Computed values

hexagonal Au$_2$Ga$_2$Sn (space group P6$_3$/mmc); r²SCAN; cell volume V: 204.0 Å³; number of atoms in the cell: 10
CaRh3Si2 (space group P6/mmm); MS1; unit cell volume (6 atoms): 96.33 Å³
Li2Th3Sb2O4 (space group R-3m); r²SCAN; unit cell volume (hexagonal axes): 640.2 Å³; number of formula units Z: 3; volume per atom: 19.40 Å³
tetragonal AlCa$_2$ClO$_3$ (space group P4/nmm); r²SCAN+rVV10; unit cell volume: 188.3 Å³; number of atoms in the cell: 14
AlB2-type B$_2$Nb; PBE; unit cell volume (Z = 1): 27.80 Å³
monoclinic ClSSr (space group C2/m); r²SCAN+U; cell volume: 324.1 Å³; number of formula units Z: 4
tetragonal Ba$_2$GeO$_6$Ti (space group P4/mmm); SevenNet-0 (machine-learned potential); cell volume V (Z = 1): 128.5 Å³
stannite Cu$_2$HgSe$_4$Sn; PBEsol; unit-cell volume (16 atoms): 386.9 Å³
trigonal LiRhTe$_2$ (space group P$\bar{3}$m1); PET-MAD-S 1.6 (machine-learned potential); cell volume V: 86.42 Å³; number of formula units Z: 1
rhombohedral CdCl$_2$ (space group R$\bar{3}$m); revTPSS (remark: it relaxed far from the starting structure); unit cell volume (hexagonal axes): 285.9 Å³; number of atoms in the cell: 9
monoclinic Co$_2$Te$_3$Ti (space group P2$_1$/m); r²SCAN+rVV10; unit cell volume: 277.9 Å³; number of formula units Z: 2; volume per atom: 23.16 Å³
monoclinic Ag$_2$GeIn$_2$Se$_6$ (space group Cc); B3LYP; cell volume: 1292 Å³; number of formula units Z: 4; volume per atom: 29.36 Å³